First-principles data

crystal  space group  functional  remark  result
BeTe2Zn  Pmn21  DFT (r2SCAN)  signs depend on the cell's orientation  second-order NLO tensor element d32 26.0 pm/V; second-order NLO tensor element d31 -24.0 pm/V; second-order NLO tensor element d33 -0.48 pm/V
Cu3S3TeV  R3m  DFT (r2SCAN)  signs depend on the cell's orientation  second-order NLO tensor element d31 -18.9 pm/V; second-order NLO tensor element d33 -12.1 pm/V; second-order NLO tensor element d22 -3.68 pm/V